Computed values

[r²SCAN+rVV10 with HSE06 band edges] orthorhombic stannous sulfide in Pnma, Sn-on-S antisite, at the defect's most favorable μ limit (remark: further charges may be stable): ΔHf (EF = E_VBM + Eg/2) = 1.52 eV
[r2SCAN meta-GGA] 3R-silver nickel oxide: shortest Ni–O bond length = 1.95 Å, shortest Ag–O bond length = 2.08 Å
[r2SCAN meta-GGA] Sc2Fe2In in C2/m: average interband contribution to Im(ε) in the 800–2500 nm range = 33
[r2SCAN meta-GGA] LaPdPt4 in F-43m: imaginary part of the dielectric constant due to interband transitions at 3 eV = 11, imaginary part of the dielectric constant due to interband transitions at 5 eV = 11
[HSE06 hybrid DFT] Ag2CoSnS4 in I-4: computed electronic band gap = 2.04 eV
[MACE-MPA-0 (machine-learned potential)] TaPt6Ga in Cmmm: polycrystalline transverse sound velocity = 2.077 km/s, θD from elastic constants = 278.5 K
[r2SCAN meta-GGA] silver sesquioxide (Ag2O3) in Fdd2: ferroelectric switching barrier (upper bound) = 99.9 meV atom⁻¹, upper bound to the double-well depth of the polar distortion = 81.2 meV atom⁻¹, energy of the nonpolar reference structure relative to the polar phase = 81.2 meV atom⁻¹
[the study of doping limits (r²SCAN, against HSE06's band edges)] zinc-blende GeSi: CBM energy minus n-type Fermi-level pinning energy = -0.66 eV, p-type Fermi level limit above Ev = -1.51 eV, larger of the n-type and p-type doping limits = -0.66 eV
[vdW-DF3-opt1] Zn2SeTe in Pmmn: N(E) within ~0.2 eV of EF = 0.343 states/eV per atom
[r²SCAN+U] Fe3O2F4 in C2: formation energy relative to the convex hull = 36 meV atom⁻¹, calculated density = 4.48 g/cm^3
[r2SCAN meta-GGA] lithium cadmium borate (LiCdBO3) in P-1: 44 component of the elastic stiffness tensor in Voigt notation = 24.7 GPa, 55 component of the elastic stiffness tensor in Voigt notation = 28.7 GPa, 66 component of the elastic stiffness tensor in Voigt notation = 51.6 GPa, 14 component of the elastic stiffness tensor in Voigt notation = -3.3 GPa, 15 component of the elastic stiffness tensor in Voigt notation = 13.3 GPa, 16 component of the elastic stiffness tensor in Voigt notation = -9.2 GPa
[SevenNet-0 (machine-learned potential)] Mo3Cr in Immm, (001) biaxial strain, ε∥ = +2%, ε⊥ = 0 (remark: doubtful: it relaxed to a cell whose proportions differ from the given one's by over 8%): lowest zone-centre optic mode frequency (negative when imaginary) = 97.76 1/cm